With r²SCAN, we obtain for FeGe3O7(OH) (Pm) a largest atomic moment of 3.81 μB, a magnetisation of 0.00 T and a lead of parallel spins over the best other order of -54 meV per magnetic atom.
Calculations on Al substituting for Zn (site 3 of 3) in MgZnO2 (C2) (1 in 9) with GGA-PBEsol yield a substitution energy of -2.5 eV.
With PET-MAD-S 1.6 (machine-learned potential), we obtain for ScInAl2N4 (R3m) an energy of formation of -1.2 eV/atom.
Calculations on matlockite-type BiOI with r²SCAN yield an electronic permittivity of 6.99.
With G₀W₀@r2SCAN (with r2SCAN's spin-orbit coupling added), we obtain for TlNO2 (Amm2) a calculated least direct gap by G0W0 with spin-orbit coupling of 4.17 eV and a calculated excess of the least direct gap over the band gap by G0W0 with spin-orbit coupling of 0.91 eV.
Calculations on the Si3C2Ge(100) surface (Imm2, No. 44) (4.9 Å thick) with MACE-MPA-0 (machine-learned potential) yield a surface energy of 1.3 J/m2.
With vdW-DF-cx, we obtain for SrCa4Se5 (I4/mmm, No. 139) a density of 4.04 g/cm³ and an energy above competing phases of 14 meV/atom.
Calculations on NaSbTe2 (R-3m) (temperature: 300, doping: 21) with r2SCAN's bands with HSE06's correction to the gap (with spin-orbit coupling) yield a calculated band gap with spin-orbit coupling, negative for an overlap of 0.99 eV.
With r2SCAN+U, we obtain for LiMnCrO4 (Imma) an energy of formation of -2.2 eV/atom.
With r²SCAN, we obtain for NaCo3CrS5 (Cm, No. 8) a density of 3.83 g/cm³, an energy above competing phases of 24 meV/atom and a cohesive energy of 4.14 eV/atom.
Calculations on Mo4ReS10 (Cm, No. 8) with PBE+D3(BJ) yield a lattice constant a of 12.14 Å, a lattice constant b of 3.138 Å, a lattice constant c of 14.02 Å, a density of 5.785 g/cm³, a mean distance to the nearest neighbour of 2.395 Å and a β of the conventional cell of 106.7 °.
Calculations on CsAuTiTeSe2 (Cmcm) with r2SCAN+rVV10 yield a density of 6.46 g/cm³, an energy above competing phases of 144 meV/atom, a cohesive energy of 3.81 eV/atom and a states at Fermi level of 0.12 per eV per atom.